Calculated properties

rhombohedral NaLi15O8 (R3m) / r2SCAN / cell volume V (hexagonal axes): 607.7 Å³ / number of formula units Z: 3
trigonal TiO2 (P3221) / PBE / cell volume V: 181.4 Å³ / number of formula units Z: 3
orthorhombic ordered SnSe0.5S0.5 (Pmc21) / rev-vdW-DF2 / cell volume V (8 atoms): 208.6 Å³
AgZnTe2 (I-42d) / PBEsol / cell volume V: 461.0 Å³ / number of atoms in the cell: 16 / volume per atom: 28.81 Å³